1. La₂WO₆ (space group #31): r2SCAN unit cell volume (Z = 6) 814.9 Å³
2. InAl2P2As (space group P3m1): GFN1-xTB (tight binding) conventional cell volume 138.5 Å³, number of atoms in the cell 6, volume per atom 23.09 Å³
3. Cu5AlTe4 (space group I-42m): r2SCAN+rVV10 cell volume V 442.8 Å³, number of atoms in the cell 20
4. InGa4P2As3 (space group Imm2): PET-OMAD-S (machine-learned potential) cell volume V 453.3 Å³, number of formula units Z 2
5. Ba₃Pd₂Au₃ (space group #189): r2SCAN unit cell volume 240.6 Å³, number of formula units Z 1, volume per atom 30.07 Å³
6. Zn₂Al₂S₅ (space group #4): r2SCAN volume of the conventional unit cell 373.7 Å³, number of formula units Z 2
7. Lu4C7 (space group P21/c): r2SCAN volume of the conventional unit cell (Z = 2) 292.4 Å³
8. InAl₂As₃ (space group #156): r2SCAN+rVV10 volume of the conventional unit cell (6 atoms) 127.4 Å³
9. Ra₃BaCo₄O₁₂ (space group #25): r2SCAN+U conventional cell volume 276.8 Å³, number of atoms in the cell 20
10. Tb₂FeB₂ (space group #36): PBE cell volume V (20 atoms) 328.2 Å³, volume per atom 16.41 Å³
11. Ru₄CuAg₃ (space group #166): PBEsol cell volume V (hexagonal axes, Z = 3) 342.7 Å³
12. Nb2Ti3V4 (space group P-3m1): HSE06 volume of the conventional unit cell 139.9 Å³, number of formula units Z 1
13. vacancy-ordered double perovskite rubidium hexachlorostannate: r2SCAN+SOC unit cell volume (36 atoms) 1055 Å³
14. KMg₃ZnPAs₂ (space group #25): PET-OMat-S+D3(BJ) (machine-learned potential) unit cell volume (Z = 1) 181.2 Å³, volume per atom 22.65 Å³
15. Y₂SeH₄ (space group #166): MACE-MPA-0 (machine-learned potential) cell volume (hexagonal axes) 266.8 Å³, number of atoms in the cell 21
16. V₂Ru (space group #139): PBEsol unit-cell volume (6 atoms) 77.77 Å³
17. HfTiSe₂Te₂ (space group #6): vdW-DF-C09 unit-cell volume 149.7 Å³, number of formula units Z 1
18. CdMgS₂ (space group #160): PBEsol unit cell volume (hexagonal axes) 282.2 Å³, number of formula units Z 3, volume per atom 23.52 Å³
19. Rb₂MgCl₂Br₂ (space group #139): r2SCAN cell volume V 429.1 Å³, number of atoms in the cell 14
20. Rh₃Sn₂Bi (space group #189): r2SCAN unit cell volume (Z = 2) 238.4 Å³, volume per atom 19.87 Å³
21. Ag3Co (space group I4/mmm): EAM (force field) (remark: not the ground state) conventional cell volume (Z = 2) 125.0 Å³
22. TiSnO₄ (space group #14): MACE-MPA-0 (machine-learned potential) unit cell volume 127.9 Å³, number of atoms in the cell 12
23. CaAl₂Sb₂O₇ (space group #155): r2SCAN unit cell volume (hexagonal axes) 546.1 Å³, number of formula units Z 3, volume per atom 15.17 Å³
24. Sc₂ZrZnN (space group #123): r2SCAN cell volume (Z = 1) 84.80 Å³
25. Mg₂Zr₂Al (space group #139): PET-OMat-S (machine-learned potential) volume of the conventional unit cell (10 atoms) 212.2 Å³
26. rock salt lutetium bismuthide (space group #225): PBE unit cell volume (Z = 4) 240.4 Å³
27. GaB2P3 (space group P3m1): HSE12 unit cell volume 85.34 Å³, number of formula units Z 1
28. NaCl-type tin arsenide: r2SCAN unit cell volume (8 atoms) 190.1 Å³, volume per atom 23.76 Å³
29. RaHgTeS (space group #186): vdW-DF-cx unit cell volume (8 atoms) 287.8 Å³, volume per atom 35.98 Å³
30. Ba₂Au₃SnSb₄ (space group #115): r2SCAN+rVV10 cell volume (Z = 1) 278.1 Å³
31. AuCdSb (space group #216): r2SCAN cell volume V (Z = 4) 288.1 Å³
32. hafnium indium carbide (space group #160): HSE03 volume of the conventional unit cell (hexagonal axes) 212.3 Å³, number of atoms in the cell 12